Simulation summary

Calculations on Sc2Fe3Ga4 [Fmmm] with DFT-r2SCAN yield a worst-axis resistivity scaling figure of merit ρ0 × λ of 15.6 ×10⁻¹⁶ Ω m² and a degree of spin polarization of the current of 50 %.

Calculations on Gd5Si4 [Pnma] with DFT-r2SCAN yield a worst-axis resistivity scaling figure of merit ρ0 × λ of 85.2 ×10⁻¹⁶ Ω m² and a degree of spin polarization of the current of 100 %.

Calculations on Sr4GaSn3 [Pmm2] with DFT-r2SCAN yield a worst-axis resistivity scaling figure of merit ρ0 × λ of 463 ×10⁻¹⁶ Ω m².

With DFT-r2SCAN, we obtain for V2FeNi6 [C2/m] a worst-axis resistivity scaling figure of merit ρ0 × λ of 19.1 ×10⁻¹⁶ Ω m² and a degree of spin polarization of the current of 14 %.

Calculations on Sc8Ru2Ga [Imm2] with DFT-r2SCAN yield a worst-axis resistivity scaling figure of merit ρ0 × λ of 74.3 ×10⁻¹⁶ Ω m².

Calculations on CaMnGe3 [P63/mmc] with DFT-r2SCAN yield a worst-axis resistivity scaling figure of merit ρ0 × λ of 33.8 ×10⁻¹⁶ Ω m² and a degree of spin polarization of the current of 5 %.

With DFT-r2SCAN, we obtain for MgIr4 [I4/m] a worst-axis resistivity scaling figure of merit ρ0 × λ of 20.0 ×10⁻¹⁶ Ω m².

Calculations on La3Rh2PdSn3 [P-62m] with DFT-r2SCAN yield a worst-axis resistivity scaling figure of merit ρ0 × λ of 34.4 ×10⁻¹⁶ Ω m².

Calculations on Ca7Pt4Sn13 [P4/m] with DFT-r2SCAN yield a worst-axis resistivity scaling figure of merit ρ0 × λ of 48.8 ×10⁻¹⁶ Ω m².

Calculations on Sr5Al4 [C2/m] with DFT-r2SCAN yield a worst-axis resistivity scaling figure of merit ρ0 × λ of 54.4 ×10⁻¹⁶ Ω m².

With DFT-r2SCAN, we obtain for Ti3Fe8Al [R3m] a worst-axis resistivity scaling figure of merit ρ0 × λ of 19.7 ×10⁻¹⁶ Ω m² and a degree of spin polarization of the current of 14 %.

With DFT-r2SCAN, we obtain for Zr4IrZn3 [Pmmm] a worst-axis resistivity scaling figure of merit ρ0 × λ of 23.5 ×10⁻¹⁶ Ω m².

Calculations on Y2Ni3PtGa2 [P3m1] with DFT-r2SCAN yield a worst-axis resistivity scaling figure of merit ρ0 × λ of 19.0 ×10⁻¹⁶ Ω m².

With DFT-r2SCAN, we obtain for ScZr4In5 [P4/mmm] a worst-axis resistivity scaling figure of merit ρ0 × λ of 29.2 ×10⁻¹⁶ Ω m² and a degree of spin polarization of the current of 1 %.

Calculations on BaAg2Bi2 [I4/mmm] with r2SCAN+rVV10 yield a worst-axis resistivity scaling figure of merit ρ0 × λ of 29.2 ×10⁻¹⁶ Ω m².

Calculations on NbPd2Pt4 [C2/m] with DFT-r2SCAN yield a worst-axis resistivity scaling figure of merit ρ0 × λ of 17.5 ×10⁻¹⁶ Ω m².

Calculations on TaPd4Pt [C2/m] with DFT-r2SCAN yield a worst-axis resistivity scaling figure of merit ρ0 × λ of 12.7 ×10⁻¹⁶ Ω m².

Calculations on MgHf3 [I4/mmm] with DFT-r2SCAN yield a worst-axis resistivity scaling figure of merit ρ0 × λ of 30.4 ×10⁻¹⁶ Ω m².

With DFT-r2SCAN, we obtain for CaMgAuGa [C2/m] a worst-axis resistivity scaling figure of merit ρ0 × λ of 21.8 ×10⁻¹⁶ Ω m².

Calculations on MgPt2Sn2 [Pmmn] with DFT-r2SCAN yield a worst-axis resistivity scaling figure of merit ρ0 × λ of 35.9 ×10⁻¹⁶ Ω m².

With DFT-r2SCAN, we obtain for Gd [Cmme] a worst-axis resistivity scaling figure of merit ρ0 × λ of 59.5 ×10⁻¹⁶ Ω m².

Calculations on Sr2Pd2Ge [C2/c] with DFT-r2SCAN yield a worst-axis resistivity scaling figure of merit ρ0 × λ of 34.9 ×10⁻¹⁶ Ω m².

Calculations on Y2Ga2Sn [P4/mbm] with DFT-r2SCAN yield a worst-axis resistivity scaling figure of merit ρ0 × λ of 32.1 ×10⁻¹⁶ Ω m².

Calculations on Zr5O2N5 [C2/m] with DFT-r2SCAN yield a worst-axis resistivity scaling figure of merit ρ0 × λ of 165 ×10⁻¹⁶ Ω m².

With DFT-r2SCAN, we obtain for Sr6Au2S [Pnnm] a worst-axis resistivity scaling figure of merit ρ0 × λ of 54.1 ×10⁻¹⁶ Ω m².

Calculations on CrPd5S [P4/mmm] with DFT-r2SCAN yield a worst-axis resistivity scaling figure of merit ρ0 × λ of 15.8 ×10⁻¹⁶ Ω m².

Calculations on Rh3Pt4Cu2 [C2/m] with DFT-r2SCAN yield a worst-axis resistivity scaling figure of merit ρ0 × λ of 16.0 ×10⁻¹⁶ Ω m².

With DFT-r2SCAN, we obtain for YPd7Sb2 [I4/mmm] a worst-axis resistivity scaling figure of merit ρ0 × λ of 19.0 ×10⁻¹⁶ Ω m².

Calculations on Ca2Pd4AgSb3 [P-4m2] with DFT-r2SCAN yield a worst-axis resistivity scaling figure of merit ρ0 × λ of 26.0 ×10⁻¹⁶ Ω m².

Calculations on Ca8Rh2Cu [Cm] with DFT-r2SCAN yield a worst-axis resistivity scaling figure of merit ρ0 × λ of 39.9 ×10⁻¹⁶ Ω m².

Calculations on Hf5MnCo4 [P4/mmm] with DFT-r2SCAN yield a worst-axis resistivity scaling figure of merit ρ0 × λ of 19.8 ×10⁻¹⁶ Ω m² and a degree of spin polarization of the current of 51 %.

Calculations on Ca3Pd4Sn4 [Immm] with DFT-r2SCAN yield a worst-axis resistivity scaling figure of merit ρ0 × λ of 33.8 ×10⁻¹⁶ Ω m².